Simulation summary

Task: estimate the phonons alone in r²SCAN, at 300 K result for Ti<sub>3</sub>N<sub>2</sub>H in Immm.
Answer: mean free path of electrons at 300 K in r2SCAN 4.4 nm